Computed values

cubic Laves phase HfW2 by PBEsol + SOC => superconducting critical temperature Tc at μ* = 0.10 0.00 K, superconducting critical temperature Tc at μ* = 0.16 0.00 K
Y3Ir2AuIn3 in P-62m by r²SCAN => superconducting critical temperature Tc at μ* = 0.10 3.0 K, superconducting critical temperature Tc at μ* = 0.16 1.4 K
BaSi in Cmcm by r²SCAN => superconducting critical temperature Tc at μ* = 0.10 0.00 K, superconducting critical temperature Tc at μ* = 0.16 0.00 K
Sc2MgRh4Ga in P4/mmm by r²SCAN => superconducting critical temperature Tc at μ* = 0.10 0.00 K, superconducting critical temperature Tc at μ* = 0.16 0.00 K
PdGa5 in I4/mcm by r²SCAN => superconducting critical temperature Tc at μ* = 0.10 1.3 K, superconducting critical temperature Tc at μ* = 0.16 0.40 K
SrCu2Ga in R-3m by r²SCAN => superconducting critical temperature Tc at μ* = 0.10 0.81 K, superconducting critical temperature Tc at μ* = 0.16 0.18 K
LuCuIn in P-62m by r²SCAN => superconducting critical temperature Tc at μ* = 0.10 0.00 K, superconducting critical temperature Tc at μ* = 0.16 0.00 K
BaPtSi in P2_13 by PBEsol + SOC => superconducting critical temperature Tc at μ* = 0.10 0.00 K, superconducting critical temperature Tc at μ* = 0.16 0.00 K
Pd4Au3In in I4/mmm by PBEsol + SOC => superconducting critical temperature Tc at μ* = 0.10 0.00 K, superconducting critical temperature Tc at μ* = 0.16 0.00 K
ThAu2Al2 in P4/nmm by r²SCAN => superconducting critical temperature Tc at μ* = 0.10 0.13 K, superconducting critical temperature Tc at μ* = 0.16 0.00 K
Heusler AgAuZn2 by PBEsol + SOC => superconducting critical temperature Tc at μ* = 0.10 0.57 K, superconducting critical temperature Tc at μ* = 0.16 0.13 K
YNiP in P6_3/mmc by r²SCAN => superconducting critical temperature Tc at μ* = 0.10 0.19 K, superconducting critical temperature Tc at μ* = 0.16 0.00 K